lutetium monotelluride [P6̄m2, hexagonal] was studied in PET-OMat-S (machine-learned potential), where its unit cell volume equals 55.67 Å³ and its number of atoms in the cell equals 2.
Within r2SCAN+rVV10, O₄PbSi [P222₁, orthorhombic] (remark: doubtful: it relaxed to a cell whose proportions differ from the given one's by over 8%) is found to have a unit cell volume of 198.5 Å³ and a number of formula units Z of 2.
AsCaS₃ [P2₁/c, monoclinic] was studied in r²SCAN, where its unit cell volume (Z = 4) equals 470.4 Å³.
Within r²SCAN, Ni2CoSi [P4/mmm] is found to have a unit cell volume of 41.76 Å³, a number of formula units Z of 1 and a volume per atom of 10.44 Å³.
bismuth disulfide [C2/m, monoclinic] was studied in HSE06+D3, where its unit cell volume (24 atoms) equals 578.8 Å³.
Within PET-MAD-S 1.6+D3(BJ) (machine-learned potential), CaIn2Te2S2 [C2] is found to have a unit cell volume (Z = 2) of 403.9 Å³.
Within r2SCAN+D3(BJ), AsS₄Sc [P1̄, triclinic] is found to have a unit cell volume (12 atoms) of 271.7 Å³.
Pb5S2Se2Te [I-4m2] was studied in GGA-PBE, where its unit cell volume (20 atoms) equals 823.8 Å³.
Within r2SCAN+rVV10, K₃Rb₂S₃ [I4/m, tetragonal] is found to have a unit cell volume of 932.2 Å³ and a number of atoms in the cell of 32.
W2IrPt [P4/mmm] was studied in GGA-PBEsol, where its unit cell volume (4 atoms) equals 59.58 Å³.
B₃GaN₄ [P3m1, trigonal] was studied in HISS, where its unit cell volume (8 atoms) equals 56.16 Å³.
Within r²SCAN, BS₂Sr [C2/m, monoclinic] is found to have a unit cell volume (Z = 4) of 366.9 Å³.